Calculations on BaLa₂S₄ (space group I4̄2d) with r2SCAN yield a Kurtz–Perry effective second-harmonic generation coefficient dKP of 4.61 pm/V, a maximum SHG coefficient d for parallel pump and harmonic polarizations of 6.29 pm/V and a nonlinear optical Miller delta δM of 0.027 pm/V. Calculations on Ta6NbMo (space group Cmmm) with r2SCAN yield a 11 component of the elastic stiffness tensor in Voigt notation of 286 GPa, a 12 component of the elastic stiffness tensor in Voigt notation of 162 GPa, a 13 component of the elastic stiffness tensor in Voigt notation of 165 GPa, a 22 component of the elastic stiffness tensor in Voigt notation of 286 GPa, a 23 component of the elastic stiffness tensor in Voigt notation of 171 GPa and a 33 component of the elastic stiffness tensor in Voigt notation of 281 GPa. With r2SCAN, we obtain for CuAu5In2 (space group Pmm2) (-1% biaxial strain in the (010) plane) a lattice parameter a of 4.581 Å, a unit-cell edge length b of 6.111 Å, a c of 5.072 Å, a D_calc of 14.94 g/cm^3, a mean nearest-neighbor separation of 2.839 Å and a shortest bond length from In to its first coordination sphere of 2.843 Å. With r2SCAN with HSE06 band edges, we obtain for the point defect Li(Sr) in SrGa₂Si₂O₈ (space group C2/c) (remark: further charges may be stable) a zero-phonon line for electron capture in charge state 0 of 4.03 eV, a structural relaxation energy after a defect of charge 0 captures an electron of 1.58 eV, an average vibrational quantum for electron capture by a centre of charge 0 of 70 meV, a classical nonradiative multiphonon (NMP) barrier for electron capture in charge state 0 of 0.94 eV, an Eem (radiative e⁻ capture, initial charge 0) of 2.45 eV and an emission FWHM at 300 K for electron capture in charge state 0 of 0.84 eV. With r2SCAN+rVV10, we obtain for Cs2CoS2 (space group Ibam) a separation of the two highest valence bands in the VBM spin channel of 0.00 eV. Calculations on TiMoP₂ (space group Imm2) with r2SCAN yield an electronic DOS at the Fermi energy of 0.12 per eV per atom. Calculations on Cs₂AgYI₆ (space group Fm3̄m) with r2SCAN+rVV10 yield a Vzz at the Cs nucleus of 0.00 ×10²¹ V/m², a Vzz at the Ag nucleus of 0.00 ×10²¹ V/m², a Vzz at the Y nucleus of 0.00 ×10²¹ V/m², a Vzz at the I nucleus of 21.9 ×10²¹ V/m², a η of the EFG at I of 0.00 and a magnitude of the I quadrupole coupling constant of 364 MHz. With HSE06, we obtain for Y₄C₇ (space group P2₁/c) a ΔEf of -0.35 eV/atom. With r2SCAN+rVV10, we obtain for Fr2NaInSb2 (space group Ibam) a Vzz at the Fr nucleus of -7.80 ×10²¹ V/m², a η of the EFG at Fr of 0.29, a Vzz at the Na nucleus of 0.75 ×10²¹ V/m², a η of the EFG at Na of 0.15, a magnitude of the Na quadrupole coupling constant of 1.87 MHz and a highest NQR transition frequency for Na of 0.941 MHz. Calculations on La₂IrSn₂ (space group C2/m) with r2SCAN yield a L* of 73, a CIELAB a* of -1, a b* (CIELAB color) of 0.00 and a C*ab of 1. Calculations on 2H-gallium(III) antimonide with HSE06+SOC yield a Seebeck coefficient α at 300 K without doping of -228 uV/K, a Seebeck coefficient α at 600 K without doping of -237 uV/K and a Seebeck coefficient α at 900 K without doping of -214 uV/K. Calculations on ordered Si₀.₅Ge₀.₅ (space group P6₃mc) with PBEsol (remark: doubtful) yield a static k value of 14.9. With r2SCAN+rVV10, we obtain for CsRbBr2 (space group P4/mmm) a conduction-band density-of-states effective mass of 0.32 m0, a Nc at 300 K of 4.5e+18 cm⁻³, an energy offset of the second conduction band from the first of 0.31 eV, a valence-band hole effective mass of 1.7 m0, a m*_DOS,h of 5.1 m0 and an effective density of states at the valence band edge at 300 K of 2.9e+20 cm⁻³. Calculations on InNb(PO₄)₂ (space group C2/m) with r2SCAN yield a band-gap shift per unit pressure of -214 meV/GPa, a computed change in band gap per unit volumetric strain of 4.67 eV, a computed dE_g^dir/d ln V of 5.14 eV and a bulk modulus −V(∂P/∂V) of 21.8 GPa. Calculations on CrV₁₆O₄₁ (space group Pmm2) with r2SCAN+U+rVV10 yield an absolute difference between majority- and minority-spin VBM energies of 1.98 eV and an energy separation between the spin-up and spin-down conduction band minima of 0.05 eV. Calculations on Zr₂TiAuN (space group P4/mmm) with r2SCAN yield a d ln M/d ln V of 1.52 and a bulk modulus −V(∂P/∂V) of 173 GPa.